First-principles data

compound & symmetry & functional & remark & result \\
\hline
Mn2Fe2NiIrAl2 & P-4m2 & r²SCAN & - & unit cell volume 100.3 Å³; number of atoms in the cell 8 \\
Cs2AgSb & Cmcm & LDA & - & cell volume V (16 atoms) 616.2 Å³ \\
strontium-intercalated graphite (SrC6) & - & r²SCAN & - & conventional cell volume 159.0 Å³; number of atoms in the cell 14 \\
AuAgZnIn & F-43m & GGA-PBEsol & - & unit cell volume 276.9 Å³; number of atoms in the cell 16 \\
HfZn3 & P6_3/mmc & GGA-PBEsol & - & volume of the unit cell 123.0 Å³; number of atoms in the cell 8 \\
CsVCl6 & C2/m & LDA+SOC & doubtful: it relaxed to a cell whose proportions differ from the given one's by over 8% & conventional cell volume (16 atoms) 422.6 Å³ \\
PdAu3 & I4/mmm & r²SCAN+rVV10 & - & unit-cell volume (Z = 2) 132.2 Å³; volume per atom 16.53 Å³ \\
Sc2Te & P4/nmm & r²SCAN & doubtful: it relaxed to a cell whose proportions differ from the given one's by over 8% & volume of the conventional unit cell 160.4 Å³; number of atoms in the cell 6 \\
gamma-TiAl & P4/mmm & OFR2 & - & volume of the unit cell 31.72 Å³; number of formula units Z 1 \\
Nb2CAs MAX phase & P63/mmc & GGA-PBEsol & - & conventional cell volume (8 atoms) 112.3 Å³ \\
WNiSi & Amm2 & GGA-PBEsol & - & unit cell volume 292.4 Å³; number of formula units Z 8; volume per atom 12.18 Å³ \\
PbSi5 & C2/m & PET-OMat-S (machine-learned potential) & - & volume of the unit cell 559.7 Å³; number of formula units Z 4 \\
NiSc2O4 & Pnma & r²SCAN+U & - & unit cell volume (28 atoms) 293.4 Å³ \\
caesium lead triiodide & R-3c & HSE06 & - & cell volume (hexagonal axes, 30 atoms) 1503 Å³ \\
Rb4TeSSe4 & Cm & HSE06 & - & unit-cell volume 718.1 Å³; number of formula units Z 2 \\
Ti5Te4 & I4/m & r²SCAN+rVV10 & - & volume of the conventional unit cell 403.7 Å³; number of atoms in the cell 18; volume per atom 22.43 Å³ \\
LaAuGa6 & P4/mmm & r²SCAN+SOC & - & volume of the unit cell (8 atoms) 157.0 Å³; volume per atom 19.62 Å³ \\
AlGe3N5 & Cc & r²SCAN & - & unit-cell volume 469.1 Å³; number of atoms in the cell 36 \\
perovskite sodium trifluoromanganate & - & r²SCAN & - & unit cell volume 251.0 Å³; number of formula units Z 4 \\
Y2ZnNiSe5 & P1 & r²SCAN+rVV10 & - & unit cell volume (72 atoms) 1814 Å³; volume per atom 25.19 Å³ \\
HfNbSe2Te2 & P-3m1 & rVV10 & - & cell volume (Z = 1) 161.0 Å³; volume per atom 26.83 Å³ \\
silver tetrathioarsenate & Pmn2_1 & GGA-PBE & - & cell volume (16 atoms) 371.7 Å³ \\
Y2Pd12As7 & P-3 & r²SCAN & - & unit-cell volume (21 atoms) 354.1 Å³ \\
Y5Pb3 & P63/mcm & r²SCANh & - & cell volume (Z = 2) 469.1 Å³; volume per atom 29.32 Å³ \\
AuGaSiO5 & P2_1/c & r²SCAN & - & unit cell volume 374.7 Å³; number of atoms in the cell 32; volume per atom 11.71 Å³ \\
Y2Ga2Se & R-3m & r²SCAN & - & volume of the conventional unit cell (hexagonal axes, Z = 3) 334.9 Å³ \\
HfTiSi4 & Amm2 & GGA-PBE & - & volume of the unit cell 185.6 Å³; number of formula units Z 2; volume per atom 15.47 Å³ \\
Cs2Na2OIBr & I4mm & HSE06 & - & unit cell volume 469.7 Å³; number of atoms in the cell 14; volume per atom 33.55 Å³ \\
HfCuAu2 & Pmmn & r²SCAN & - & cell volume V 134.0 Å³; number of atoms in the cell 8 \\
Ca2Se3 & I4_1md & GGA-PBEsol & - & volume of the unit cell (Z = 4) 474.4 Å³; volume per atom 23.72 Å³ \\
K3FeCl5 & I422 & r²SCAN+U+rVV10 & - & unit-cell volume (36 atoms) 970.2 Å³ \\
Co2GeSi & P21 & PET-OMat-S (machine-learned potential) & - & cell volume V 93.36 Å³; number of atoms in the cell 8 \\